Computed values

| Formula | Symmetry | Method | Result |
|---|---|---|---|
| SnPtRh6 | C2/m | DFT-r2SCAN | volume of the conventional unit cell (16 atoms) 233.6 Å³ |
| cubic NbEuO3 | - | DFT-PBE | volume of the conventional unit cell (Z = 1) 66.70 Å³ |
| Ga2CdTeSe3 | P1 | r2SCAN+rVV10 | volume of the conventional unit cell 190.0 Å³; number of formula units Z 1 |
| TcCa2NaH6 | Fm-3m | DFT-r2SCAN | volume of the conventional unit cell (40 atoms) 430.4 Å³ |
| Cu4Rh | R-3m | DFT-r2SCAN | volume of the conventional unit cell (hexagonal axes, 15 atoms) 181.1 Å³ |
| Pd6Mg2P | Immm | DFT-r2SCAN | volume of the conventional unit cell (18 atoms) 287.3 Å³ |
| PbS | P63/mmc | PET-MAD-S 1.6 (machine-learned potential) | volume of the conventional unit cell 108.4 Å³; number of atoms in the cell 4 |
| Rb3AlH6 | Fm-3m | WC | volume of the conventional unit cell (Z = 4) 665.4 Å³ |